First-principles data

According to r²SCAN, Co6ZnGaPb4 in P6/mmm (remark: doubtful: the cell isn't fully relaxed) has a unit cell volume (12 atoms) of 213.5 Å³ and a volume per atom of 17.79 Å³.

According to r2SCAN+U+rVV10, CuMgTeSe3O10 in P-1 has a unit cell volume (32 atoms) of 433.9 Å³ and a volume per atom of 13.56 Å³.